crystal & symmetry & method & E_form [eV/atom] \\
\hline
stannite Cu2CdSnSe4 & - & revPBE & -0.35 \\
Li2Cu2PaTe4 & C2/m & r²SCAN+rVV10 & -0.73 \\
BaGdCl5 & C2/c & r²SCAN+rVV10 & -2.85 \\
SrNi2Ge & Pmmn & r2SCAN & -0.42 \\